r2SCAN with HSE06 band edges run on Mg5ZnO6 in C2/m, no. 12, lithium substitutional on zinc (remark: further charges may be stable) finished: ZPL of the conduction-band-to-defect transition (initial charge state 0) = 4.75 eV, relaxation energy E_rel (electron capture, initial charge 0) = 1.16 eV, average phonon energy for electron capture in charge state 0 = 68 meV, Huang–Rhys factor (lower bound) for electron capture in the 0 charge state = 16.9, classical barrier height Eb for radiationless electron capture at defect charge 0 = 2.79 eV, emission peak energy for radiative electron capture in charge state 0 = 3.59 eV
r2SCAN with HSE06 band edges run on calcium ferrite-type SrSc2O4, vacancy on the oxygen sublattice, 4c (0.07, 0.25, 0.57) (remark: further charges may be stable) finished: 0–0 transition energy for hole capture starting from charge state +1 = 3.06 eV, Franck–Condon relaxation energy on hole trapping by the +1 charge state = 0.98 eV, average phonon energy for hole capture in charge state +1 = 56 meV, lower bound on the HR factor for hole capture at charge +1 = 17.3, classical barrier for nonradiative hole capture in charge state +1 = 1.12 eV, peak emission energy Eem for hole capture at charge +1 (if radiative) = 2.09 eV
r2SCAN+rVV10 with HSE06 band edges run on Cu2Al2Te3S in C2, Te vacancy, site 2a at 0 0.73 0 (remark: further charges may be stable) finished: 0–0 transition energy for hole capture starting from charge state -1 = 1.15 eV, Franck–Condon relaxation energy on hole trapping by the -1 charge state = 0.15 eV, peak emission energy Eem for hole capture at charge -1 (if radiative) = 1.00 eV, emission FWHM at 300 K for hole capture in charge state -1 = 0.22 eV
r2SCAN with HSE06 band edges run on chalcopyrite ZnSiAs2 in I-42d, Si on Zn's site finished: 0–0 transition energy for hole capture starting from charge state +1 = 1.00 eV, Franck–Condon relaxation energy on hole trapping by the +1 charge state = 0.31 eV, average phonon energy for hole capture in charge state +1 = 31 meV, lower bound on the HR factor for hole capture at charge +1 = 10.1, classical barrier for nonradiative hole capture in charge state +1 = 0.39 eV, peak emission energy Eem for hole capture at charge +1 (if radiative) = 0.69 eV
r2SCAN+rVV10 with HSE06 band edges run on ZnMoTeO6 in P2_12_12, no. 18, iron substitutional on zinc finished: 0–0 transition energy for hole capture starting from charge state 0 = 2.61 eV, Franck–Condon relaxation energy on hole trapping by the 0 charge state = 0.68 eV, average phonon energy for hole capture in charge state 0 = 69 meV, lower bound on the HR factor for hole capture at charge 0 = 9.8, classical barrier for nonradiative hole capture in charge state 0 = 1.39 eV, peak emission energy Eem for hole capture at charge 0 (if radiative) = 1.93 eV
r2SCAN with HSE06 band edges run on Sr2InTaO6 in P2_1/c, no. 14, antisite strontium on the indium sublattice (remark: further charges may be stable) finished: ZPL of the conduction-band-to-defect transition (initial charge state 0) = 4.72 eV, relaxation energy E_rel (electron capture, initial charge 0) = 1.50 eV, average phonon energy for electron capture in charge state 0 = 53 meV, Huang–Rhys factor (lower bound) for electron capture in the 0 charge state = 28.2, classical barrier height Eb for radiationless electron capture at defect charge 0 = 1.72 eV, emission peak energy for radiative electron capture in charge state 0 = 3.21 eV
r2SCAN with HSE06 band edges run on Nd(IO3)3 in P2_1/c, no. 14, sulfur substitutional on oxygen, on the 4e position, fractional coordinates 0.33, 0.59, 0.88 (remark: further charges may be stable) finished: ZPL of the conduction-band-to-defect transition (initial charge state +4) = 3.24 eV, relaxation energy E_rel (electron capture, initial charge +4) = 0.66 eV, average phonon energy for electron capture in charge state +4 = 50 meV, emission FWHM at 300 K for electron capture in charge state +4 = 0.49 eV
r2SCAN+rVV10 with HSE06 band edges run on ScI3 in R-3, no. 148, vacancy on the iodine sublattice finished: 0–0 transition energy for hole capture starting from charge state 0 = 2.29 eV, Franck–Condon relaxation energy on hole trapping by the 0 charge state = 0.40 eV, average phonon energy for hole capture in charge state 0 = 23 meV, lower bound on the HR factor for hole capture at charge 0 = 17.0, classical barrier for nonradiative hole capture in charge state 0 = 2.27 eV, peak emission energy Eem for hole capture at charge 0 (if radiative) = 1.90 eV
r2SCAN with HSE06 band edges run on α-Al2O3, arsenic substitutional on aluminum finished: ZPL of the conduction-band-to-defect transition (initial charge state +2) = 4.27 eV, relaxation energy E_rel (electron capture, initial charge +2) = 2.06 eV, average phonon energy for electron capture in charge state +2 = 91 meV, Huang–Rhys factor (lower bound) for electron capture in the +2 charge state = 22.5, classical barrier height Eb for radiationless electron capture at defect charge +2 = 0.59 eV, emission peak energy for radiative electron capture in charge state +2 = 2.21 eV
r2SCAN+rVV10 with HSE06 band edges run on LiTlHPO3 in C2, Tl vacancy (remark: further charges may be stable) finished: 0–0 transition energy for hole capture starting from charge state -2 = 4.94 eV, Franck–Condon relaxation energy on hole trapping by the -2 charge state = 0.89 eV, average phonon energy for hole capture in charge state -2 = 40 meV, classical barrier for nonradiative hole capture in charge state -2 = 4.59 eV, peak emission energy Eem for hole capture at charge -2 (if radiative) = 4.05 eV, emission FWHM at 300 K for hole capture in charge state -2 = 0.55 eV
r2SCAN+rVV10 with HSE06 band edges run on C16H8F4N2S2 in P2_1/c, no. 14, vacancy on the nitrogen sublattice finished: 0–0 transition energy for hole capture starting from charge state -1 = 2.73 eV, Franck–Condon relaxation energy on hole trapping by the -1 charge state = 0.42 eV, average phonon energy for hole capture in charge state -1 = 94 meV, classical barrier for nonradiative hole capture in charge state -1 = 3.20 eV, peak emission energy Eem for hole capture at charge -1 (if radiative) = 2.31 eV, emission FWHM at 300 K for hole capture in charge state -1 = 0.48 eV
r2SCAN with HSE06 band edges run on Sr2GaNbO6 in I4/m, no. 87, nitrogen substitutional on oxygen, on the 4e position, fractional coordinates 0, 0, 0.25 finished: ZPL of the conduction-band-to-defect transition (initial charge state 0) = 3.34 eV, relaxation energy E_rel (electron capture, initial charge 0) = 1.31 eV, average phonon energy for electron capture in charge state 0 = 57 meV, Huang–Rhys factor (lower bound) for electron capture in the 0 charge state = 22.9, emission peak energy for radiative electron capture in charge state 0 = 2.03 eV
r2SCAN with HSE06 band edges run on β-K2CO3, silver substitutional on potassium, on the 4e position, fractional coordinates 0, 0.33, 0.25 finished: 0–0 transition energy for hole capture starting from charge state -2 = 4.08 eV, Franck–Condon relaxation energy on hole trapping by the -2 charge state = 1.17 eV, average phonon energy for hole capture in charge state -2 = 34 meV, lower bound on the HR factor for hole capture at charge -2 = 34.8, classical barrier for nonradiative hole capture in charge state -2 = 1.82 eV, peak emission energy Eem for hole capture at charge -2 (if radiative) = 2.91 eV
r2SCAN+rVV10 with HSE06 band edges run on BaTe2 in I4/mcm, no. 140, antimony substitutional on tellurium finished: ZPL of the conduction-band-to-defect transition (initial charge state 0) = 0.91 eV, relaxation energy E_rel (electron capture, initial charge 0) = 0.29 eV, average phonon energy for electron capture in charge state 0 = 12 meV, Huang–Rhys factor (lower bound) for electron capture in the 0 charge state = 24.3, classical barrier height Eb for radiationless electron capture at defect charge 0 = 0.32 eV, emission peak energy for radiative electron capture in charge state 0 = 0.61 eV
r2SCAN with HSE06 band edges run on Ca2MgO3 in P-3m1, no. 164, vacancy on the oxygen sublattice, 2d position, fractional coordinates 1/3, 2/3, 0.85 (remark: further charges may be stable) finished: ZPL of the conduction-band-to-defect transition (initial charge state +2) = 3.21 eV, relaxation energy E_rel (electron capture, initial charge +2) = 0.95 eV, average phonon energy for electron capture in charge state +2 = 57 meV, Huang–Rhys factor (lower bound) for electron capture in the +2 charge state = 16.6, classical barrier height Eb for radiationless electron capture at defect charge +2 = 1.34 eV, emission peak energy for radiative electron capture in charge state +2 = 2.26 eV
r2SCAN with HSE06 band edges run on ordered In0.25Al0.75P in P-43m, no. 215, interstitial aluminum (remark: further charges may be stable) finished: 0–0 transition energy for hole capture starting from charge state +2 = 1.26 eV, Franck–Condon relaxation energy on hole trapping by the +2 charge state = 0.12 eV, peak emission energy Eem for hole capture at charge +2 (if radiative) = 1.14 eV, emission FWHM at 300 K for hole capture in charge state +2 = 0.18 eV
r2SCAN with HSE06 band edges run on Rb2NaHoF6 in I4/m, no. 87, vacancy on the fluorine sublattice, on the 4e position, fractional coordinates 0, 0, 0.26 finished: 0–0 transition energy for hole capture starting from charge state 0 = 7.03 eV, Franck–Condon relaxation energy on hole trapping by the 0 charge state = 1.67 eV, average phonon energy for hole capture in charge state 0 = 32 meV, lower bound on the HR factor for hole capture at charge 0 = 52.3, classical barrier for nonradiative hole capture in charge state 0 = 4.29 eV, peak emission energy Eem for hole capture at charge 0 (if radiative) = 5.36 eV
r2SCAN with HSE06 band edges run on 3C-SiC, lanthanum substitutional on silicon finished: 0–0 transition energy for hole capture starting from charge state -1 = 1.53 eV, Franck–Condon relaxation energy on hole trapping by the -1 charge state = 0.43 eV, average phonon energy for hole capture in charge state -1 = 48 meV, lower bound on the HR factor for hole capture at charge -1 = 8.9, peak emission energy Eem for hole capture at charge -1 (if radiative) = 1.10 eV
r2SCAN+rVV10 with HSE06 band edges run on Cd3BeSe4 in P-43m, Se vacancy finished: 0–0 transition energy for hole capture starting from charge state +1 = 1.22 eV, Franck–Condon relaxation energy on hole trapping by the +1 charge state = 1.20 eV, average phonon energy for hole capture in charge state +1 = 10 meV, lower bound on the HR factor for hole capture at charge +1 = 122.2, classical barrier for nonradiative hole capture in charge state +1 = 0.00 eV
r2SCAN with HSE06 band edges run on delafossite CuInO2 in R-3m, no. 166, interstitial oxygen finished: ZPL of the conduction-band-to-defect transition (initial charge state +1) = 1.03 eV, relaxation energy E_rel (electron capture, initial charge +1) = 0.19 eV, emission peak energy for radiative electron capture in charge state +1 = 0.84 eV, emission FWHM at 300 K for electron capture in charge state +1 = 0.23 eV
r2SCAN+rVV10 with HSE06 band edges run on SiSe2 in P21/c, interstitial Se finished: 0–0 transition energy for hole capture starting from charge state -1 = 2.69 eV, Franck–Condon relaxation energy on hole trapping by the -1 charge state = 1.03 eV, average phonon energy for hole capture in charge state -1 = 26 meV, lower bound on the HR factor for hole capture at charge -1 = 39.6, classical barrier for nonradiative hole capture in charge state -1 = 0.67 eV, peak emission energy Eem for hole capture at charge -1 (if radiative) = 1.66 eV
r2SCAN with HSE06 band edges run on LiNbO2 in R3m, no. 160, chlorine substitutional on oxygen, crystallographic site 3a located at 0, 0, 0.42 (remark: further charges may be stable) finished: 0–0 transition energy for hole capture starting from charge state 0 = 1.52 eV, Franck–Condon relaxation energy on hole trapping by the 0 charge state = 0.22 eV, average phonon energy for hole capture in charge state 0 = 57 meV, lower bound on the HR factor for hole capture at charge 0 = 3.9, classical barrier for nonradiative hole capture in charge state 0 = 1.91 eV, peak emission energy Eem for hole capture at charge 0 (if radiative) = 1.30 eV
r2SCAN+rVV10 with HSE06 band edges run on Mg3CdTe4 in P-43m, Mg vacancy (remark: further charges may be stable) finished: ZPL of the conduction-band-to-defect transition (initial charge state -1) = 1.41 eV, relaxation energy E_rel (electron capture, initial charge -1) = 0.46 eV, average phonon energy for electron capture in charge state -1 = 20 meV, Huang–Rhys factor (lower bound) for electron capture in the -1 charge state = 23.1, classical barrier height Eb for radiationless electron capture at defect charge -1 = 0.49 eV, emission peak energy for radiative electron capture in charge state -1 = 0.95 eV
r2SCAN with HSE06 band edges run on AlTaO4 in I41md, Fe on Ta's site finished: ZPL of the conduction-band-to-defect transition (initial charge state -1) = 2.49 eV, relaxation energy E_rel (electron capture, initial charge -1) = 1.25 eV, average phonon energy for electron capture in charge state -1 = 80 meV, Huang–Rhys factor (lower bound) for electron capture in the -1 charge state = 15.6, classical barrier height Eb for radiationless electron capture at defect charge -1 = 0.31 eV, emission peak energy for radiative electron capture in charge state -1 = 1.24 eV